DFT results

PBEsol gives Ta2CaLi2O7 (space group I4/mmm, no. 139) a unit-cell volume (24 atoms) of 279.7 Å³. PBE predicts that bcc iron (space group Im-3m, no. 229) has a unit-cell volume (2 atoms) of 22.63 Å³. PBE gives L12 Ga3Sc a unit-cell volume (4 atoms) of 69.85 Å³ and a volume per atom of 17.46 Å³. HSE06 gives Cu2AgPt (space group Cmmm, no. 65) a unit-cell volume of 112.5 Å³ and a number of formula units Z of 2. LDA predicts that Al4Pb (space group I4/m) has a unit-cell volume of 195.6 Å³, a number of atoms in the cell of 10 and a volume per atom of 19.56 Å³. PET-OMat-S (machine-learned potential) gives ZnBeGe2N4 (space group I-4, no. 82) a unit-cell volume (Z = 2) of 168.4 Å³ and a volume per atom of 10.53 Å³. PBE gives GaInN2 (space group Pmc2_1, no. 26) a unit-cell volume of 110.3 Å³ and a number of atoms in the cell of 8. Stillinger-Weber (force field) gives Cd2HgTe3 (space group Cc) a unit-cell volume of 813.3 Å³, a number of atoms in the cell of 24 and a volume per atom of 33.89 Å³. HSE06 predicts that Ga3AlRb4Si2Ge2 (space group Imm2, no. 44) has a unit-cell volume of 725.4 Å³, a number of formula units Z of 2 and a volume per atom of 30.23 Å³. r²SCAN predicts that CdC7H2O6·3H2O (space group P1) has a unit-cell volume of 239.5 Å³, a number of formula units Z of 1 and a volume per atom of 9.580 Å³. r2SCAN+D3(BJ) predicts that ZrHf4SSe9 (space group Cm, no. 8) has a unit-cell volume (30 atoms) of 747.9 Å³. PET-OMAD-S (machine-learned potential) predicts that F2Pb (space group Fm-3m) has a unit-cell volume of 205.3 Å³ and a number of formula units Z of 4. PBEsol+U gives Cu6S2Se (space group I4/mmm) a unit-cell volume (18 atoms) of 263.5 Å³ and a volume per atom of 14.64 Å³. BEEF-vdW gives AlZnMg4 (space group I422, no. 97) a unit-cell volume (Z = 2) of 249.5 Å³. r²SCAN gives Fe3Co (space group P4/mmm) a unit-cell volume (4 atoms) of 45.84 Å³. PBE gives AlLi5B2 (space group P3m1, no. 156) a unit-cell volume of 120.9 Å³ and a number of formula units Z of 1. r²SCAN gives Nb4TaSe2S2 (space group C2/m, no. 12) a unit-cell volume of 324.2 Å³ and a number of atoms in the cell of 18. PET-OMat-S (machine-learned potential) predicts that Pb4S3Se (space group Pmmn, no. 59) has a unit-cell volume of 444.9 Å³ and a number of formula units Z of 2. r²SCAN gives AlHg2AgSe4 (space group I-42m, no. 121) a unit-cell volume (16 atoms) of 432.1 Å³. r2SCAN+U gives CoTiO3 (space group R-3) a unit-cell volume (hexagonal axes) of 310.5 Å³, a number of formula units Z of 6 and a volume per atom of 10.35 Å³. PET-OMat-S (machine-learned potential) predicts that Ba4AsBrCl4 (space group Cm, no. 8) has a unit-cell volume of 770.7 Å³, a number of atoms in the cell of 20 and a volume per atom of 38.53 Å³. r2SCAN+rVV10 predicts that KBiTe2 (space group R-3m) has a unit-cell volume (hexagonal axes, Z = 3) of 436.3 Å³. WC predicts that antifluorite potassium selenide (space group Fm-3m, no. 225) has a unit-cell volume (Z = 4) of 435.5 Å³ and a volume per atom of 36.29 Å³. r2SCAN+U gives CaYCrO4 (space group Cmc21) a unit-cell volume of 336.3 Å³, a number of atoms in the cell of 28 and a volume per atom of 12.01 Å³. LDA predicts that 3R-MoS2 (space group R3m) has a unit-cell volume (hexagonal axes) of 151.5 Å³ and a number of atoms in the cell of 9. PBE+U predicts that Ca3MnNb2O9 (space group P-3m1) has a unit-cell volume (Z = 1) of 204.5 Å³ and a volume per atom of 13.63 Å³. PBE+U gives HfNi3Cs2F12 (space group R-3m, no. 166) a unit-cell volume (hexagonal axes) of 916.4 Å³ and a number of formula units Z of 3. PBE gives Li2NbAsO6 (space group R-3) a unit-cell volume (hexagonal axes, 30 atoms) of 296.1 Å³ and a volume per atom of 9.870 Å³. PET-OMat-S+D3(BJ) (machine-learned potential) gives Bi3SbTe6 (space group Pm, no. 6) a unit-cell volume of 333.7 Å³ and a number of formula units Z of 1. r2SCAN+D3 gives Rh (space group Fm-3m) a unit-cell volume of 54.16 Å³ and a number of atoms in the cell of 4. r²SCAN gives Ba4Se3Cl2 (space group R-3m, no. 166) a unit-cell volume (hexagonal axes, Z = 3) of 958.2 Å³. SevenNet-0+D3(BJ) (machine-learned potential) predicts that Li3NaH4 (space group Pmmm, no. 47) has a unit-cell volume of 68.48 Å³ and a number of formula units Z of 1.